Simulation summary

RbHgRhF6 (P312) by r²SCAN -> F-site V_zz 12.4 ×10²¹ V/m², η_Q(F) 0.78
monoclinic As1 Co1 Ge1 O6 (No. 15) by r2SCAN+U -> Co-site V_zz 20.2 ×10²¹ V/m², η_Q(Co) 0.05, absolute value of eQV_zz/h at the cobalt nucleus 205 MHz, frequency of the uppermost Co NQR line 43.9 MHz, Ge-site V_zz 2.51 ×10²¹ V/m², η_Q(Ge) 0.08
monoclinic Be1 Cl4 Na1 Rb1 (No. 11) by r2SCAN+rVV10 -> Rb-site V_zz -2.49 ×10²¹ V/m², η_Q(Rb) 0.99, absolute value of eQV_zz/h at the rubidium nucleus 8.05 MHz, frequency of the uppermost Rb NQR line 4.63 MHz, Na-site V_zz -0.44 ×10²¹ V/m², η_Q(Na) 0.73
tetragonal Fe4 Ga1 Ir1 (No. 123) by r²SCAN -> Ga-site V_zz -2.34 ×10²¹ V/m², η_Q(Ga) 0.00, absolute value of eQV_zz/h at the gallium nucleus 9.66 MHz, frequency of the uppermost Ga NQR line 4.83 MHz
tetragonal Al1 Ga1 S4 Zn1 (No. 82) by r²SCAN -> S-site V_zz -8.89 ×10²¹ V/m², η_Q(S) 0.56, absolute value of eQV_zz/h at the sulfur nucleus 14.9 MHz, frequency of the uppermost S NQR line 7.83 MHz
monoclinic La5 Ni5 Zn2 (No. 12) by r²SCAN -> Zn-site V_zz 8.18 ×10²¹ V/m², η_Q(Zn) 0.74, absolute value of eQV_zz/h at the zinc nucleus 24.1 MHz, frequency of the uppermost Zn NQR line 6.66 MHz
Na2LiFeN2 (Ibam) by r2SCAN+rVV10 -> Na-site V_zz 0.41 ×10²¹ V/m², η_Q(Na) 0.40, absolute value of eQV_zz/h at the sodium nucleus 1.03 MHz, frequency of the uppermost Na NQR line 0.531 MHz, Li-site V_zz 0.08 ×10²¹ V/m², η_Q(Li) 0.39
hexagonal Cu3 Ga6 Y2 (No. 189) by r²SCAN -> Y-site V_zz -1.56 ×10²¹ V/m², η_Q(Y) 0.00, Cu-site V_zz -1.01 ×10²¹ V/m², η_Q(Cu) 0.18, absolute value of eQV_zz/h at the copper nucleus 5.38 MHz, frequency of the uppermost Cu NQR line 2.70 MHz
tetragonal Cu3 Mn1 Pt12 (No. 123) by r²SCAN -> Mn-site V_zz -0.33 ×10²¹ V/m², η_Q(Mn) 0.00, absolute value of eQV_zz/h at the manganese nucleus 2.64 MHz, frequency of the uppermost Mn NQR line 0.792 MHz
AcAu3Si (I4mm) by r²SCAN -> Ac-site V_zz -0.95 ×10²¹ V/m², η_Q(Ac) 0.00, η_Q(Si) 0.00
CeMnON (Pmc21) by r²SCAN -> Mn-site V_zz -2.92 ×10²¹ V/m², η_Q(Mn) 0.59, absolute value of eQV_zz/h at the manganese nucleus 23.3 MHz, frequency of the uppermost Mn NQR line 6.59 MHz, O-site V_zz 3.78 ×10²¹ V/m², η_Q(O) 0.49
orthorhombic Bi3 Ca7 N2 (No. 65) by r2SCAN+rVV10 -> N-site V_zz -0.94 ×10²¹ V/m², η_Q(N) 0.28, absolute value of eQV_zz/h at the nitrogen nucleus 0.464 MHz, frequency of the uppermost N NQR line 0.380 MHz